Simulation summary

r²SCAN+rVV10 run on Ba2CaBi2 in Cmc21, temperature: 600 K finished: frequency ω at which the normalized cumulative κL of 100 nm grains reaches 50% = 28 cm-1, frequency ω at which the normalized cumulative κL of 100 nm grains reaches 90% = 59 cm-1
r²SCAN and PBEsol+U run on Sr2MnZrS5 in Cmc21 finished: electronic dielectric constant = 6.83, ε_ion = 19.0, refr. index = 2.61, birefringence Δn = 0.280, sub-gap reflectivity R = 0.199, αel = 33.1 Å³ per formula unit
r²SCAN+U run on Sr2FeSbO6 in I4/m, (100) surface, ending in 2 O over Sr2FeSbO2 finished: position of filled surface states above the valence band edge = 0.60 eV, direction-averaged surface stress (tensile positive) = 0.5 N/m
r²SCAN run on Hf2Pd4In3 in P-3m1 finished: Fermi-level DOS including spin-orbit effects = 0.50 per eV per atom
GGA-PBEsol run on Ta4AlSn in I422 finished: density of states within about 0.2 eV of the Fermi energy = 0.718 states/eV per atom
r²SCAN run on BaRhPtIn2 in P4/nmm finished: Ba quadrupolar asymmetry parameter ηQ = 0.00, main component Vzz of the EFG tensor at Rh = 5.42 ×10²¹ V/m², Rh quadrupolar asymmetry parameter ηQ = 0.00
r²SCAN+rVV10 run on rhombohedral Ti5Al2C3 (0001) on an orthorhombic GeAsSe (001) substrate (remark: this method failed a lab check: work of separation) finished: work of separation per unit area = 2.53 J/m2
r²SCAN run on HfIrSi in Pnma finished: theoretical band gap = 0.00 eV [measured: band gap = 0 eV (C37 (Co2Si type), a metal, no gap)]